| formula | symmetry | theory | remark | result |
|---|---|---|---|---|
| Cs2AgNbSe4 (cesium silver niobium selenide) | Fddd, No. 70 | HSE06 | - | calculated smallest direct gap 2.44 eV |
| Sn3Se2Br2 | C2/m, No. 12 | the Wannier-Mott model (on r2SCAN's masses and permittivity) | - | effective Bohr radius of the Mott-Wannier exciton 34.3 Å; exciton binding energy in the hydrogenic Wannier model 0.020 eV |
| Ba2YbReO6 (barium ytterbium rhenium oxide) | Fm-3m, No. 225 | r²SCAN | the magnetic order is undecided | net spin moment 0.10 μB/atom |
| Ba5Pb3O | I4/mcm | PBE | - | mean atomic volume 40.2 Å^3/atom |
| NaTaF6 | Fm-3m | r²SCAN | - | mass per unit volume 3.62 g/cc; cohesive energy (E_coh) 5.26 eV atom⁻¹ |
| LiBaHTe | P3m1, No. 156 | r2SCAN+rVV10 | - | mass per unit volume 4.83 g/cc; cohesive energy (E_coh) 3.47 eV atom⁻¹ |
| RbBiCdF6 (rubidium bismuth cadmium fluoride) | P-6, No. 174 | HSE06 | - | calculated smallest direct gap 6.24 eV |
| HgNb2O6 (mercury niobium oxide) | C2/m, No. 12 | r²SCAN | with a line 90% as strong at 292 cm⁻¹ | position of the strongest Raman peak between 120 and 400 cm⁻¹ 258 cm⁻¹ |